We ran r2SCAN with HSE06 band edges on an Al_Nb center in monoclinic NbAlO4 [C2/m] and found that its zero phonon line (hole capture at charge -2) is 2.66 eV, its relaxation energy (hole capture at charge -2) is 1.15 eV, its mean phonon energy (hole capture at charge -2) is 56 meV, its lower bound on the Huang Rhys factor (hole capture at charge -2) is 20.6, its classical barrier to nonradiative capture (hole capture at charge -2) is 0.50 eV and its emission peak if radiative (hole capture at charge -2) is 1.52 eV.
When Mo on As's site in Ag2VO2(AsO4) [P-1] is calculated with r2SCAN with HSE06 band edges, the zero phonon line (hole capture at charge 0) is 2.32 eV, the relaxation energy (hole capture at charge 0) is 0.56 eV, the mean phonon energy (hole capture at charge 0) is 71 meV, the classical barrier to nonradiative capture (hole capture at charge 0) is 1.36 eV, the emission peak if radiative (hole capture at charge 0) is 1.75 eV and the emission width at 300 K (hole capture at charge 0) is 0.50 eV.
We ran r2SCAN with HSE06 band edges on an Al_Zr center in SrZrP2O8 [P-1] (remark: further charges may be stable) and found that its zero phonon line (electron capture at charge 0) is 4.23 eV, its relaxation energy (electron capture at charge 0) is 1.55 eV, its mean phonon energy (electron capture at charge 0) is 77 meV, its lower bound on the Huang Rhys factor (electron capture at charge 0) is 20.2, its classical barrier to nonradiative capture (electron capture at charge 0) is 1.15 eV and its emission peak if radiative (electron capture at charge 0) is 2.67 eV.
We ran r2SCAN with HSE06 band edges on Si on Ga's site in MgGaF5 [C2221] (remark: further charges may be stable) and found that its zero phonon line (hole capture at charge 0) is 6.52 eV, its relaxation energy (hole capture at charge 0) is 2.27 eV, its mean phonon energy (hole capture at charge 0) is 58 meV, its lower bound on the Huang Rhys factor (hole capture at charge 0) is 39.0, its classical barrier to nonradiative capture (hole capture at charge 0) is 1.99 eV and its emission peak if radiative (hole capture at charge 0) is 4.25 eV.
We ran r2SCAN with HSE06 band edges on a Li_Sr center in Ga2SrO4 [P21/c] (site multiplicity 4, Wyckoff letter e, coordinates 0.22 0.61 0.23) (remark: further charges may be stable) and found that its zero phonon line (electron capture at charge 0) is 2.94 eV, its relaxation energy (electron capture at charge 0) is 1.41 eV, its mean phonon energy (electron capture at charge 0) is 52 meV, its lower bound on the Huang Rhys factor (electron capture at charge 0) is 27.0, its classical barrier to nonradiative capture (electron capture at charge 0) is 0.42 eV and its emission peak if radiative (electron capture at charge 0) is 1.53 eV.
When a V_K center in KNa2O2H [I4mm] is calculated with r2SCAN with HSE06 band edges (remark: further charges may be stable), the zero phonon line (electron capture at charge 0) is 2.56 eV, the relaxation energy (electron capture at charge 0) is 0.88 eV, the mean phonon energy (electron capture at charge 0) is 77 meV, the lower bound on the Huang Rhys factor (electron capture at charge 0) is 11.5, the classical barrier to nonradiative capture (electron capture at charge 0) is 0.80 eV and the emission peak if radiative (electron capture at charge 0) is 1.68 eV.
We ran r2SCAN with HSE06 band edges on an O_P center in ordered MgSiAs0.5P1.5 [C2] (Wyckoff site 2b, x = 0, y = 0.72, z = 0.5) and found that its zero phonon line (hole capture at charge 0) is 1.12 eV, its relaxation energy (hole capture at charge 0) is 0.45 eV, its mean phonon energy (hole capture at charge 0) is 31 meV, its lower bound on the Huang Rhys factor (hole capture at charge 0) is 14.5, its classical barrier to nonradiative capture (hole capture at charge 0) is 0.25 eV and its emission peak if radiative (hole capture at charge 0) is 0.67 eV.
When P vacancy in Be2Sn2As3P [C2] is calculated with r2SCAN with HSE06 band edges, the zero phonon line (hole capture at charge -1) is 0.82 eV, the relaxation energy (hole capture at charge -1) is 0.18 eV, the mean phonon energy (hole capture at charge -1) is 23 meV, the lower bound on the Huang Rhys factor (hole capture at charge -1) is 7.7, the classical barrier to nonradiative capture (hole capture at charge -1) is 0.58 eV and the emission peak if radiative (hole capture at charge -1) is 0.64 eV.
When a Ge_i center in TiGeO4 [P21/c] is calculated with r2SCAN with HSE06 band edges (remark: further charges may be stable), the zero phonon line (hole capture at charge +3) is 2.94 eV, the relaxation energy (hole capture at charge +3) is 0.74 eV, the mean phonon energy (hole capture at charge +3) is 85 meV, the lower bound on the Huang Rhys factor (hole capture at charge +3) is 8.7, the classical barrier to nonradiative capture (hole capture at charge +3) is 1.64 eV and the emission peak if radiative (hole capture at charge +3) is 2.20 eV.
When a N_i center in ferroelectric TaLiO3 [R3c] is calculated with HSE06 hybrid DFT, the zero phonon line (electron capture at charge +3) is 3.05 eV, the mean phonon energy (electron capture at charge +3) is 102 meV, the classical barrier to nonradiative capture (electron capture at charge +3) is 0.31 eV and the emission peak if radiative (electron capture at charge +3) is 1.43 eV.
When a V_Rh center in SnRhS [P21/c] is calculated with r2SCAN with HSE06 band edges (remark: further charges may be stable), the zero phonon line (electron capture at charge +1) is 0.29 eV, the relaxation energy (electron capture at charge +1) is 0.10 eV, the mean phonon energy (electron capture at charge +1) is 23 meV, the lower bound on the Huang Rhys factor (electron capture at charge +1) is 4.5, the classical barrier to nonradiative capture (electron capture at charge +1) is 0.08 eV and the emission peak if radiative (electron capture at charge +1) is 0.19 eV.
We ran r2SCAN with HSE06 band edges on a La_Cu center in CuLaSe2 [P21/c] and found that its zero phonon line (hole capture at charge +1) is 1.33 eV, its relaxation energy (hole capture at charge +1) is 0.30 eV, its mean phonon energy (hole capture at charge +1) is 16 meV, its lower bound on the Huang Rhys factor (hole capture at charge +1) is 18.7, its classical barrier to nonradiative capture (hole capture at charge +1) is 0.91 eV and its emission peak if radiative (hole capture at charge +1) is 1.04 eV.
We ran r2SCAN with HSE06 band edges on a Cr_i center in diamond (C) and found that its zero phonon line (hole capture at charge -1) is 3.80 eV, its relaxation energy (hole capture at charge -1) is 0.14 eV, its mean phonon energy (hole capture at charge -1) is 120 meV, its lower bound on the Huang Rhys factor (hole capture at charge -1) is 1.1, its classical barrier to nonradiative capture (hole capture at charge -1) is 24.72 eV and its emission peak if radiative (hole capture at charge -1) is 3.66 eV.
We ran r2SCAN+rVV10 with HSE06 band edges on a W_Nb center in NbAgRb2S4 [Fddd] and found that its zero phonon line (hole capture at charge 0) is 1.84 eV, its relaxation energy (hole capture at charge 0) is 0.32 eV, its mean phonon energy (hole capture at charge 0) is 42 meV, its lower bound on the Huang Rhys factor (hole capture at charge 0) is 7.6, its classical barrier to nonradiative capture (hole capture at charge 0) is 1.80 eV and its emission peak if radiative (hole capture at charge 0) is 1.52 eV.
When a V_O center in ordered In0.5Ga1.5O3 [P-1] (crystallographic site 2i, (x, y, z) = (0.24, 0.32, 0.4)) is calculated with r2SCAN with HSE06 band edges (remark: further charges may be stable), the zero phonon line (hole capture at charge 0) is 2.37 eV, the relaxation energy (hole capture at charge 0) is 1.05 eV, the mean phonon energy (hole capture at charge 0) is 43 meV, the lower bound on the Huang Rhys factor (hole capture at charge 0) is 24.3, the classical barrier to nonradiative capture (hole capture at charge 0) is 0.42 eV and the emission peak if radiative (hole capture at charge 0) is 1.32 eV.
When a Li_Ca center in MgCaP2O7 [P-1] is calculated with r2SCAN with HSE06 band edges (remark: further charges may be stable), the zero phonon line (electron capture at charge 0) is 5.39 eV, the relaxation energy (electron capture at charge 0) is 1.59 eV, the mean phonon energy (electron capture at charge 0) is 76 meV, the lower bound on the Huang Rhys factor (electron capture at charge 0) is 20.8, the classical barrier to nonradiative capture (electron capture at charge 0) is 2.28 eV and the emission peak if radiative (electron capture at charge 0) is 3.80 eV.
We ran r2SCAN with HSE06 band edges on Al on Ti's site in Pb5ZrTi4O15 [Cmm2] (site 4e at 0 0.1 0.45) and found that its zero phonon line (electron capture at charge 0) is 3.01 eV, its relaxation energy (electron capture at charge 0) is 0.83 eV, its mean phonon energy (electron capture at charge 0) is 47 meV, its lower bound on the Huang Rhys factor (electron capture at charge 0) is 17.5, its classical barrier to nonradiative capture (electron capture at charge 0) is 1.43 eV and its emission peak if radiative (electron capture at charge 0) is 2.18 eV.
We ran r2SCAN with HSE06 band edges on a N_O center in La3BO3N2 [Pnma] (Wyckoff position 4c at (0.4, 0.25, 0.42)) and found that its zero phonon line (electron capture at charge 0) is 1.39 eV, its relaxation energy (electron capture at charge 0) is 0.76 eV, its mean phonon energy (electron capture at charge 0) is 66 meV, its lower bound on the Huang Rhys factor (electron capture at charge 0) is 11.6, its classical barrier to nonradiative capture (electron capture at charge 0) is 0.13 eV and its emission peak if radiative (electron capture at charge 0) is 0.63 eV.
We ran r2SCAN with HSE06 band edges on a N_O center in HfCa6O8 [Fm-3m] (site multiplicity 24, Wyckoff letter e, coordinates 0.22 0 0) and found that its zero phonon line (electron capture at charge 0) is 3.45 eV, its relaxation energy (electron capture at charge 0) is 1.04 eV, its mean phonon energy (electron capture at charge 0) is 55 meV, its lower bound on the Huang Rhys factor (electron capture at charge 0) is 18.8, its classical barrier to nonradiative capture (electron capture at charge 0) is 1.39 eV and its emission peak if radiative (electron capture at charge 0) is 2.41 eV.
When a V_O center in Ti4BaO9 [Pmmn] (site multiplicity 4, Wyckoff letter e, coordinates 0.25 0.6 0.94) is calculated with r2SCAN with HSE06 band edges (remark: further charges may be stable), the zero phonon line (hole capture at charge +1) is 3.64 eV, the relaxation energy (hole capture at charge +1) is 0.97 eV, the mean phonon energy (hole capture at charge +1) is 81 meV, the lower bound on the Huang Rhys factor (hole capture at charge +1) is 12.0, the classical barrier to nonradiative capture (hole capture at charge +1) is 1.86 eV and the emission peak if radiative (hole capture at charge +1) is 2.68 eV.
When a Te_i center in ordered Cd0.875Zn0.125Te [F-43m] is calculated with r2SCAN+rVV10 with HSE06 band edges, the zero phonon line (electron capture at charge +1) is 1.29 eV, the relaxation energy (electron capture at charge +1) is 0.14 eV, the mean phonon energy (electron capture at charge +1) is 17 meV, the lower bound on the Huang Rhys factor (electron capture at charge +1) is 8.3, the classical barrier to nonradiative capture (electron capture at charge +1) is 2.32 eV and the emission peak if radiative (electron capture at charge +1) is 1.15 eV.
We ran r2SCAN with HSE06 band edges on a P_Al center in ordered In0.5Al0.5P [P-4m2] and found that its zero phonon line (hole capture at charge 0) is 1.27 eV, its relaxation energy (hole capture at charge 0) is 0.27 eV, its mean phonon energy (hole capture at charge 0) is 36 meV, its lower bound on the Huang Rhys factor (hole capture at charge 0) is 7.5, its classical barrier to nonradiative capture (hole capture at charge 0) is 0.93 eV and its emission peak if radiative (hole capture at charge 0) is 1.00 eV.
When a Sb_i center in bytízite (Cu3SbSe3) is calculated with r2SCAN with HSE06 band edges (remark: further charges may be stable), the zero phonon line (hole capture at charge -1) is 0.68 eV, the relaxation energy (hole capture at charge -1) is 0.18 eV, the emission peak if radiative (hole capture at charge -1) is 0.50 eV and the emission width at 300 K (hole capture at charge -1) is 0.23 eV.
We ran HSE06 hybrid DFT on interstitial Ti in Hf3TiO8 [P-1] and found that its zero phonon line (electron capture at charge +4) is 2.61 eV, its relaxation energy (electron capture at charge +4) is 1.13 eV, its mean phonon energy (electron capture at charge +4) is 74 meV, its emission peak if radiative (electron capture at charge +4) is 1.48 eV and its emission width at 300 K (electron capture at charge +4) is 0.72 eV.